Calculations on orthorhombic Ge1 Si1 Ti1 (space group Cmcm) with PBEsol+DMFT at 600 K with a fixed double counting, paramagnetic yield a DMFT-calculated electronic gap of the paramagnet of 0.0 eV, a m*/m_DFT from DMFT of 1.10, a Sommerfeld constant per formula unit calculated within DMFT of 2.0 mJ/(mol K²), an equal-time local moment from DMFT of 1.635 Bohr magnetons and a long-lived local magnetic moment (DMFT) of 0.10 Bohr magnetons. Calculations on tetragonal O15 Sr4 Tc5 (space group P4/m) (double counting: following, bands: r2scan, kelvin: 600) with r2SCAN+DMFT at 600 K, paramagnetic yield a DMFT-calculated electronic gap of the paramagnet of 0.0 eV, a long-lived local magnetic moment (DMFT) of 1.88 Bohr magnetons and an equal-time local moment from DMFT of 2.38 Bohr magnetons. Calculations on cubic Mn1 Ni7 (space group Fm-3m) with PBEsol+DMFT at 600 K with a fixed double counting, paramagnetic yield a DMFT-calculated electronic gap of the paramagnet of 0.0 eV, a largest instantaneous local magnetic moment along one axis from DMFT of 3.72 Bohr magnetons and a maximum persistent local moment μ_loc (one Cartesian component, paramagnetic DMFT) of 3.57 Bohr magnetons. With r2SCAN+DMFT at 600 K with a fixed double counting, paramagnetic, we obtain for hexagonal Al1 C2 Nb3 (space group P63/mmc) a DMFT-calculated electronic gap of the paramagnet of 0.0 eV, a m*/m_DFT from DMFT of 1.06, an equal-time local moment from DMFT of 1.687 Bohr magnetons and a long-lived local magnetic moment (DMFT) of 0.06 Bohr magnetons. Calculations on cubic B1 Fe2 Pd6 (space group Fm-3m) (double counting: fixed, bands: r2scan, kelvin: 600) with r2SCAN+DMFT at 600 K with a fixed double counting, paramagnetic yield a DMFT-calculated electronic gap of the paramagnet of 0.0 eV, a maximum persistent local moment μ_loc (one Cartesian component, paramagnetic DMFT) of 2.99 Bohr magnetons and a largest instantaneous local magnetic moment along one axis from DMFT of 3.07 Bohr magnetons.